Calculated properties

Q: What does r2SCAN meta-GGA give for tetragonal YTi$_{2}$Mn$_{3}$ in P4/mmm (fixed YTi$_{2}$Ru$_{3}$ cell) (remark: doubtful)?
A: The lowest optical phonon at the zone centre (negative if imaginary) is 78.85 cm⁻¹.

Task: estimate the r2SCAN meta-GGA result for NbRu2Al in Fm-3m (+1.6% uniaxial strain along [001], other dimensions held).
Answer: lowest optical phonon at the zone centre (negative if imaginary) 195.1 cm⁻¹

Q: What does DFT (PBEsol) give for tetragonal SrYAl$_{4}$ in I$\bar{4}$m2?
A: The lowest optical phonon at the zone centre (negative if imaginary) is 101.5 cm⁻¹.

Task: estimate the SOGGA result for Ta4CuAu2 in Cmmm.
Answer: lowest optical phonon at the zone centre (negative if imaginary) 61.44 cm⁻¹

Q: What does PET-MAD-S 1.6 (machine-learned potential) give for trigonal Na$_{2}$InScS$_{4}$ in P$\bar{3}$m1?
A: The lowest optical phonon at the zone centre (negative if imaginary) is 42.51 cm⁻¹.

Q: What does HSE06 hybrid DFT give for rhombohedral KScIn$_{2}$Br$_{6}$ in R3?
A: The lowest optical phonon at the zone centre (negative if imaginary) is 34.68 cm⁻¹.

Task: estimate the DFT (PBEsol) result for antiperovskite tetramanganese nitride in Pm$\bar{3}$m (+1.5% strain along [001], no Poisson relaxation) (remark: doubtful).
Answer: lowest optical phonon at the zone centre (negative if imaginary) 97.90 cm⁻¹

Task: estimate the DFT (PBEsol) result for orthorhombic AgCu$_{2}$Bi in Pmmn (fixed InCu$_{2}$Bi cell).
Answer: lowest optical phonon at the zone centre (negative if imaginary) 21.12 cm⁻¹

Q: What does EAM (force field) give for Ti2TaAl5 in I4/mmm?
A: The lowest optical phonon at the zone centre (negative if imaginary) is 82.00 cm⁻¹.

Q: What does MACE-MPA-0 (machine-learned potential) give for cubic ScIrRhGa in F$\bar{4}$3m?
A: The lowest optical phonon at the zone centre (negative if imaginary) is 146.7 cm⁻¹.

Task: estimate the PET-OMAD-S (machine-learned potential) result for tetragonal BaAg$_{3}$Ge in I4mm (fixed BaAg$_{3}$Pb cell).
Answer: lowest optical phonon at the zone centre (negative if imaginary) 35.26 cm⁻¹

Q: What does vdW-DF2 give for V2Ir3Ga in P4/mmm?
A: The lowest optical phonon at the zone centre (negative if imaginary) is 45.28 cm⁻¹.

Task: estimate the PET-OMAD-S (machine-learned potential) result for Mg3Pd2Zn in Cmmm.
Answer: lowest optical phonon at the zone centre (negative if imaginary) 16.07 cm⁻¹

Task: estimate the HSE06 hybrid DFT result for rhombohedral InAlSb$_{2}$ in R3m (+1.6% strain along [11$\bar{2}$0], no Poisson relaxation).
Answer: lowest optical phonon at the zone centre (negative if imaginary) 33.18 cm⁻¹

Task: estimate the vdW-DF-cx result for C11b Ti$_{2}$Pd.
Answer: lowest optical phonon at the zone centre (negative if imaginary) 156.6 cm⁻¹

Task: estimate the EAM (force field) result for cubic Mo$_{3}$Co in Pm$\bar{3}$n.
Answer: lowest optical phonon at the zone centre (negative if imaginary) 145.1 cm⁻¹

Q: What does r2SCAN+D3(BJ) give for rhombohedral CaBi$_{2}$ZrO$_{6}$ in R3 (at a pressure of 1.5 GPa)?
A: The lowest optical phonon at the zone centre (negative if imaginary) is 76.89 cm⁻¹, the mean electronic relative permittivity is 5.244, the long-wavelength refractive index (mean over directions) is 2.290 and the birefringence (extraordinary less ordinary index) is -0.074.

Q: What does DFT (PBEsol) give for orthorhombic Al$_{3}$PAsSb in C222 (uniaxially strained by -3% along [010])?
A: The lowest optical phonon at the zone centre (negative if imaginary) is 69.39 cm⁻¹, the mean lattice thermal conductivity at 300 K is 20.63 W/(m K) and the mean lattice thermal conductivity at 300 K with a single isotope of each element is 20.86 W/(m K).

Q: What does PET-MAD-S 1.6+D3(BJ) (machine-learned potential) give for KAg2VO4 in I-42m (remark: doubtful: it relaxed to a cell whose proportions differ from the given one's by over 8%)?
A: The lowest optical phonon at the zone centre (negative if imaginary) is -28.32 cm⁻¹.

Q: What does r2SCAN meta-GGA give for orthorhombic molybdenum diphosphide in Cmc2$_{1}$ (uniaxially strained by -0.5% along [100])?
A: The lowest optical phonon at the zone centre (negative if imaginary) is 217.5 cm⁻¹.

Q: What does HSE06 hybrid DFT give for tetragonal Cs$_{2}$SrF$_{4}$ in I4/mmm (at a pressure of 4 GPa)?
A: The lowest optical phonon at the zone centre (negative if imaginary) is 43.12 cm⁻¹.

Task: estimate the PET-OMat-S (machine-learned potential) result for tetragonal Sc$_{2}$AsN in P4/mmm.
Answer: lowest optical phonon at the zone centre (negative if imaginary) -237.9 cm⁻¹

Task: estimate the r2SCAN meta-GGA result for tetragonal V$_{5}$Fe in P4/mmm (fixed Ta$_{5}$Fe cell) (remark: doubtful).
Answer: lowest optical phonon at the zone centre (negative if imaginary) 55.08 cm⁻¹

Q: What does r2SCAN+D3(BJ) give for bismuthinite (bismuth sulfide) in Pnma (+2.4% shear deformation between [010] and [100])?
A: The lowest optical phonon at the zone centre (negative if imaginary) is 18.69 cm⁻¹.

Q: What does r2SCAN meta-GGA give for rhombohedral Sn$_{2}$Ge$_{3}$SiN$_{8}$ in R3m (uniaxially strained by +0.75% along [0001])?
A: The lowest optical phonon at the zone centre (negative if imaginary) is 120.3 cm⁻¹, the mean lattice thermal conductivity at 300 K is 12.21 W/(m K), the lattice thermal conductivity across the c axis at 300 K is 12.57 W/(m K), the lattice thermal conductivity along the c axis at 300 K is 11.49 W/(m K) and the mean lattice thermal conductivity at 300 K with a single isotope of each element is 12.49 W/(m K).

Q: What does PET-OMAD-S (machine-learned potential) give for tetragonal Si$_{5}$CGe$_{4}$ in I$\bar{4}$m2 (+3.6% shear deformation between [110] and [001])?
A: The lowest optical phonon at the zone centre (negative if imaginary) is 73.63 cm⁻¹.

Q: What does DFT-LDA give for rhombohedral Al$_{4}$As$_{3}$Sb in R3m?
A: The lowest optical phonon at the zone centre (negative if imaginary) is 49.21 cm⁻¹.

Task: estimate the r2SCAN meta-GGA result for trigonal Na$_{2}$KAt$_{3}$ in P$\bar{3}$m1.
Answer: lowest optical phonon at the zone centre (negative if imaginary) 32.56 cm⁻¹, mean electronic relative permittivity 3.425, long-wavelength refractive index (mean over directions) 1.851 and birefringence (extraordinary less ordinary index) -0.001

Task: estimate the GFN1-xTB (tight binding) result for cubic TiIr$_{7}$ in Fm$\bar{3}$m (+1% (001) biaxial strain).
Answer: lowest optical phonon at the zone centre (negative if imaginary) 78.75 cm⁻¹

Q: What does DFT-LDA give for trigonal Sn$_{2}$Sb$_{2}$Te$_{5}$ in P$\bar{3}$m1?
A: The lowest optical phonon at the zone centre (negative if imaginary) is 32.09 cm⁻¹.

Task: estimate the vdW-DF3-opt2 result for tetragonal Cu$_{2}$CdGeTe$_{4}$ in I$\bar{4}$2m (at a pressure of 2 GPa).
Answer: lowest optical phonon at the zone centre (negative if imaginary) 31.48 cm⁻¹

Task: estimate the DFT (PBEsol) result for orthorhombic Cs$_{2}$AuI in Cmcm.
Answer: lowest optical phonon at the zone centre (negative if imaginary) 13.11 cm⁻¹